Computed values

Q: What does r2SCAN+rVV10 give for GaGe14VO32 [Cmmm]?
A: The shear elastic modulus is 143 GPa and the modulus of elasticity in tension is 362 GPa.

Q: What does r2SCAN+rVV10 give for tetragonal Cs2TiGa2As4 [No. 132]?
A: The shear elastic modulus is 23.8 GPa and the modulus of elasticity in tension is 58 GPa.

Q: What does PBE give for orthorhombic HoAu3 [No. 51]?
A: The shear elastic modulus is 24.6 GPa and the modulus of elasticity in tension is 68 GPa.

Task: estimate the r2SCAN result for Th3Sn2N [P4/mbm].
Answer: shear elastic modulus 34 GPa and modulus of elasticity in tension 90 GPa

Task: estimate the r2SCAN result for orthorhombic TiPtSi [No. 62].
Answer: shear elastic modulus 105 GPa and modulus of elasticity in tension 269 GPa

Task: estimate the r2SCAN result for tetragonal GdCoIrSi2 [No. 119].
Answer: shear elastic modulus 108 GPa and modulus of elasticity in tension 266 GPa

Task: estimate the r2SCAN result for orthorhombic V2Fe8C [No. 65].
Answer: shear elastic modulus 83.3 GPa and modulus of elasticity in tension 215 GPa

Q: What does PBE give for MoP [P-6m2]?
A: The shear elastic modulus is 136 GPa and the modulus of elasticity in tension is 338 GPa.

Task: estimate the r2SCAN+rVV10 result for hexagonal Pr3TiBi5 [No. 193].
Answer: shear elastic modulus 30 GPa and modulus of elasticity in tension 78 GPa

Q: What does r2SCAN give for cubic Ti3Sn [No. 223] (ISPIN = 1)?
A: The shear elastic modulus is 33 GPa and the modulus of elasticity in tension is 90 GPa.

Q: What does PBE give for orthorhombic TmNiBe2 [No. 63]?
A: The shear elastic modulus is 34 GPa and the modulus of elasticity in tension is 91 GPa.

Task: estimate the r2SCAN+rVV10 result for hexagonal BaHgGa [No. 194].
Answer: shear elastic modulus 17 GPa and modulus of elasticity in tension 45 GPa

Q: What does PBE give for orthorhombic ReOsIr2 [No. 63] (ISPIN = 1)?
A: The shear elastic modulus is 217 GPa and the modulus of elasticity in tension is 547 GPa.

Task: estimate the r2SCAN+rVV10 result for cubic Nd3Cu3As4 [No. 220].
Answer: shear elastic modulus 55 GPa and modulus of elasticity in tension 139 GPa

Q: What does r2SCAN give for monoclinic ordered Ga0.5Al1.5O3 [No. 8]?
A: The shear elastic modulus is 103 GPa and the modulus of elasticity in tension is 264 GPa.

Task: estimate the r2SCAN+rVV10 result for monoclinic Li3WO3F3 [No. 11].
Answer: shear elastic modulus 39 GPa and modulus of elasticity in tension 97 GPa